DFT results

compound  symmetry  functional  result
Nb3NiSi3  Immm, #71  r²SCAN  mass density 6.74 g/cm³; atomisation energy per atom 6.12 eV/atom; DOS at the Fermi level 0.285 per eV per atom
Cl6HgPd  P-31c, #163  r2SCAN+rVV10  mass density 4.69 g/cm³; energy above the convex hull of competing phases -7 meV per atom; atomisation energy per atom 2.27 eV/atom
Li2O6TeZr  R3, #146  r²SCAN  mass density 5.09 g/cm³; atomisation energy per atom 5.12 eV/atom
Ge2O3Rb2  I213, #199  r2SCAN+rVV10  mass density 4.36 g/cm³; energy above the convex hull of competing phases 54 meV per atom; atomisation energy per atom 4.24 eV/atom
K2AgBi  Cmcm  r²SCAN  mass density 4.58 g/cm³; energy above the convex hull of competing phases -20 meV per atom; atomisation energy per atom 2.14 eV/atom
BrOTl  C2/m, #12  r2SCAN+rVV10  mass density 7.92 g/cm³; energy above the convex hull of competing phases 21 meV per atom; atomisation energy per atom 2.94 eV/atom
ordered ZrI0.5Br2.5  Amm2, #38  r2SCAN+rVV10  mass density 4.55 g/cm³; atomisation energy per atom 4.11 eV/atom
AcAu2  P6/mmm, #191  PBE  mass density 12.86 g/cm³; energy above the convex hull of competing phases -91 meV per atom; atomisation energy per atom 4.11 eV/atom; DOS at the Fermi level 0.58 per eV per atom